When AlSc<sub>2</sub>B<sub>6</sub> [Pbam, no. 55] is calculated with r2SCAN, the compression modulus is 197 GPa. We ran r2SCAN on the random-alloy phase of Y<sub>3</sub>Ga<sub>0.5</sub>Al<sub>0.5</sub>C [Pm-3m, no. 221] and found that its mean separation between nearest-neighbor yttrium and gallium atoms is 3.44 Å and its mean separation between nearest-neighbor yttrium and aluminum atoms is 3.45 Å. We ran r2SCAN+U+rVV10 on CoTeO<sub>4</sub> [P2/m, no. 10] and found that its avg. Bader charge (Co) is 1.43 e, its avg. Bader charge (Te) is 3.30 e and its avg. Bader charge (O) is -1.18 e. We ran r2SCAN on Pd<sub>2</sub>MgF<sub>8</sub> [C2/m, no. 12] and found that its electron effective mass is 2.30 m_e.